Computed values

compound  space group  case  theory  remark  result  experiment
Al$_4$Fe$_5$  #139  -  DFT (r2SCAN)  -  lowest antisite pair formation energy -0.16 eV  -
AgF$_6$KZr  #149  at 20 gigapascals  DFT (r2SCAN)  -  lowest zone-center optical phonon frequency (negative if imaginary) -218.5 cm^-1; average ε$_∞$ 2.645; n$_∞$ (orientational average) 1.626; birefringence Δn (n$_e$ − n$_o$) -0.091  -
Mo$_2$Ni$_3$O$_{11}$Te  #12  -  r²SCAN+U  -  1D u$_{rms}$(Ni) at 0 K 0.040 Å; 1D u$_{rms}$(Mo) at 0 K 0.032 Å; 1D u$_{rms}$(Te) at 0 K 0.033 Å; 1D u$_{rms}$(O) at 0 K 0.057 Å  -
KCu$_2$(SO$_4$)$_2$(OH)·H$_2$O  #8  -  r²SCAN shifted to the HSE06 gap  -  direct-transition absorption onset at α = 1 × 10⁴ cm⁻¹ 4.22 eV; calculated optical absorption onset relative to E$_g$ 0.05 eV; direct-transition absorption onset at α = 10 × 10⁴ cm⁻¹ 4.27 eV; α at 589 nm (direct transitions only) 0.00 per μm; ideal solar conversion efficiency of a 0.5 micron thick PV cell without phonon-assisted absorption 0.0 %  -
BiSnO2F  P21/m  -  DFT (r2SCAN)  -  mean onsite force constant of the bismuth atoms 183 N/m; mean onsite force constant of the tin atoms 171 N/m; mean onsite force constant of the oxygen atoms 153 N/m; mean onsite force constant of the fluorine atoms 67 N/m  -
Ti13Se10S16  P-3m1  (0001) surface  r²SCAN+rVV10  -  work function Φ 6.28 eV  -
(012) LuN$_3$Re surface  #62  -  DFT (r2SCAN)  -  work function Φ 4.39 eV  -
a-O$_{60}$La$_{40}$  -  sodium interstitial, mean across sites  DFT (r2SCAN)  the same calculation in HSE06 failed its lab check; a learned potential made the glass  (+/0) level relative to the valence band maximum 3.25 eV  -
Pd$_2$Te$_6$V  #58  -  r²SCAN+rVV10  -  size of the V NMR quadrupolar coupling C$_Q$ 3.96 MHz; highest zero-field quadrupole resonance frequency of the V nuclei 0.849 MHz  -
Na$_2$PuTbTe$_4$  #10  -  r²SCAN+rVV10  -  formation enthalpy -1.47 eV per atom  -
Se$_5$Tl$_5$U  #12  -  r²SCAN+rVV10  -  electron effective mass along [010] 1.3 m_e; electron effective mass in a direction tilted 2 degrees from the a axis 6.1 m_e; m$_e$* at 2° from the ab-plane normal 41 m_e  -
L10 FeNi  -  -  DFT (r2SCAN)  -  formation enthalpy -0.10 eV per atom  -
HfSe$_2$SnTe$_2$  #164  -2.4% uniaxial deformation along [0001]  HSE06+D3(BJ)  -  lowest zone-center optical phonon frequency (negative if imaginary) 33.64 cm^-1  -
Ga$_4$O$_7$Sn  #31  native tin interstitial  hybrid DFT (HSE06)  further charges may be stable  (4+/2+) level relative to the valence band maximum 0.99 eV; (4+/2+) level's depth below the conduction band minimum 2.91 eV; (2+/0) level relative to the valence band maximum 2.85 eV; (2+/0) level's depth below the conduction band minimum 1.05 eV  -
CoCu7  Fmmm  -  r²SCAN+rVV10  -  formation enthalpy 0.06 eV per atom  -
O$_4$ScTa  #65  -1% uniaxial deformation along [010]  DFT (PBEsol)  -  average ε$_∞$ 5.378; n$_∞$ (orientational average) 2.319  -
silver aluminum sulfide (101) (I$\bar{4}$2d)/copper aluminum diselenide (101) (I$\bar{4}$2d) stack  -  -  r²SCAN+rVV10 with dielectric-dependent hybrid r²SCAN band edges  not checked against measurements  valence band lineup (AgAlS$_2$ measured from CuAlSe$_2$) -1.27 eV; conduction band lineup (AgAlS$_2$ measured from CuAlSe$_2$) -0.03 eV  -
AgLuSe$_2$  #164  -  DFT (r2SCAN)  -  average atomic basin volume of silver from Bader analysis 19.7 Å3; average atomic basin volume of lutetium from Bader analysis 14.3 Å3; average atomic basin volume of selenium from Bader analysis 29.5 Å3  -
InSe  #12  -  HSE06+D3(BJ)  -  calculated bandgap energy 1.13 eV  InSe (phase not stated): band gap = 1.32 eV (0 K)
Ru$_5$W  #189  -  HISS  -  density of states within about 0.2 eV of the Fermi energy 0.564 states/eV per atom  -
ordered LiGaSe$_{1.5}$Te$_{0.5}$  #5  -  EV93  -  electron band mass 0.35 m_e  -
Sn$_3$Te  #123  -  r²SCAN+rVV10  -  N(E$_F$) 0.37 per eV per atom  -
K$_2$O$_{12}$P$_4$Sr  #82  antisite strontium on the potassium sublattice, growth conditions giving the lowest defect formation energy  r²SCAN with HSE06 band edges  -  formation energy for E$_F$ in the middle of the band gap 0.53 eV  -
Au$_2$GeLaZn  #119  -  PET-OMat-S (machine-learned potential)  without LO-TO splitting  top zone-centre optical mode 186 cm^-1  -
orthorhombic CuS  Cmcm  -  DFT (r2SCAN)  -  imaginary dielectric function ε$_2$ (interband only) at 0.5 eV 12; imaginary dielectric function ε$_2$ (interband only) at 0.75 eV 3.3; imaginary dielectric function ε$_2$ (interband only) at 1 eV 3.7; imaginary dielectric function ε$_2$ (interband only) at 1.25 eV 3.1; imaginary dielectric function ε$_2$ (interband only) at 1.5 eV 2.9; imaginary dielectric function ε$_2$ (interband only) at 2 eV 1.5  -
Mg$_2$Pd$_4$YZn  #166  -  DFT (r2SCAN)  -  Y 4d orbital occupancy per atom 2.1; yttrium 4d band centre (filled states only, Fermi level at zero) -2.74 eV; Pd 4d orbital occupancy per atom 9.5; palladium 4d band centre (filled states only, Fermi level at zero) -3.26 eV; Zn 3d orbital occupancy per atom 10; zinc 3d band centre (filled states only, Fermi level at zero) -7.28 eV  -
BiO$_4$Re  #63  -  DFT (r2SCAN)  -  elastic stiffness C44 34.3 GPa; elastic stiffness C55 82.5 GPa; elastic stiffness C66 60.8 GPa  -
P$_2$S$_8$SrU  #135  absolute temperature 300 K  r²SCAN+rVV10  -  median heat-carrier MFP 64 nm; median heat-carrier speed 2.0 km/s; κ-weighted median phonon relaxation time 31 ps  -
P$_2$Se$_6$Te  #146  -  r²SCAN+rVV10  without LO-TO splitting  top zone-centre optical mode 468 cm^-1  -
Ca$_2$In$_3$Y  #123  -  DFT (r2SCAN)  metallic, and in good metals electrons carry most of the heat  bulk-to-shear modulus ratio 1.87; longitudinal elastic wave velocity (v$_l$) 3.85 km/s; shear sound velocity 2.15 km/s; average sound speed v$_{avg}$ 2.39 km/s; Debye temperature θ$_D$ 236 K; κ$_{min}$ 0.50 W m⁻¹ K⁻¹  -
Ca$_2$O$_4$Pd  #55  -  r²SCAN shifted to the HSE06 gap  -  calculated optical absorption onset relative to E$_g$ 0.38 eV; direct-transition absorption onset at α = 10 × 10⁴ cm⁻¹ 3.68 eV; α at 589 nm (direct transitions only) 0.00 per μm; ideal solar conversion efficiency of a 0.5 micron thick PV cell without phonon-assisted absorption 5.8 %  -
Ba$_4$IrO$_6$  #167  -  DFT (r2SCAN)  -  mean atomic volume 17.4 Å3/atom  -